Computed values

r²SCAN+SOC predicts that ClF3 (Pnma) has a SOC-induced valence-band spin splitting of 0.00 meV, a linear spin-splitting coefficient for holes of 0.00 eV Å, a CB spin splitting of 0.00 meV and a CB spin-splitting coefficient α of 0.00 eV Å.
r²SCAN+SOC gives C16H18O6 (P-1) a SOC-induced valence-band spin splitting of 0.00 meV, a linear spin-splitting coefficient for holes of 0.00 eV Å, a CB spin splitting of 0.00 meV and a CB spin-splitting coefficient α of 0.00 eV Å.
r²SCAN+SOC predicts that Li2CdP4O12 (Pnma) has a SOC-induced valence-band spin splitting of 0.00 meV, a linear spin-splitting coefficient for holes of 0.00 eV Å, a CB spin splitting of 0.00 meV and a CB spin-splitting coefficient α of 0.00 eV Å.
r²SCAN+SOC gives Na2PbMgO4 (P2/m) a SOC-induced valence-band spin splitting of 0.00 meV, a linear spin-splitting coefficient for holes of 0.00 eV Å, a CB spin splitting of 0.00 meV and a CB spin-splitting coefficient α of 0.00 eV Å.
r²SCAN+SOC gives LiGeN (P63mc) a SOC-induced valence-band spin splitting of 13 meV, a CB spin splitting of 0.00 meV and a CB spin-splitting coefficient α of 0.06 eV Å.
r²SCAN+SOC predicts that Ag2PbCl4 (C2/m) has a SOC-induced valence-band spin splitting of 0.00 meV, a linear spin-splitting coefficient for holes of 0.00 eV Å, a CB spin splitting of 0.00 meV and a CB spin-splitting coefficient α of 0.00 eV Å.
r²SCAN+SOC gives Na3Rh(NO2)6 (R-3m) a SOC-induced valence-band spin splitting of 0.00 meV, a linear spin-splitting coefficient for holes of 0.00 eV Å, a CB spin splitting of 0.00 meV and a CB spin-splitting coefficient α of 0.00 eV Å.
r²SCAN+SOC gives Cs2HfI6 (Fm-3m) a SOC-induced valence-band spin splitting of 0.00 meV, a linear spin-splitting coefficient for holes of 0.00 eV Å, a CB spin splitting of 0.00 meV and a CB spin-splitting coefficient α of 0.00 eV Å.